r2SCAN+D3(BJ) gives SO3 [P21/c, No. 14] a unit cell volume (16 atoms) of 207.7 Å³.
r2SCAN predicts that Co13Pt3 [Imm2, No. 44] has a unit cell volume of 374.4 Å³ and a number of formula units Z of 2.
PET-OMat-S+D3(BJ) (machine-learned potential) gives LiTiRuAs [F-43m, No. 216] a unit cell volume of 210.5 Å³ and a number of atoms in the cell of 16.
r2SCAN predicts that Nb14WFe [P4/mmm, No. 123] has a unit cell volume of 279.2 Å³ and a number of formula units Z of 1.
SevenNet-l3i5 (machine-learned potential) predicts that Zr3Al3C5 [P63/mmc, No. 194] has a unit cell volume (Z = 2) of 271.5 Å³.
PBEsol predicts that Cu2ZnGeSe4 [I-4, No. 82] has a unit cell volume (16 atoms) of 343.9 Å³ and a volume per atom of 21.49 Å³.
r2SCAN gives monoclinic Li3Sc2(PO4)3 a unit cell volume of 957.6 Å³ and a number of formula units Z of 4.
GFN1-xTB (tight binding) predicts that PtNi3Si4 [Pm, No. 6] (remark: doubtful: it relaxed to a cell whose proportions differ from the given one's by over 8%) has a unit cell volume of 116.3 Å³, a number of atoms in the cell of 8 and a volume per atom of 14.54 Å³.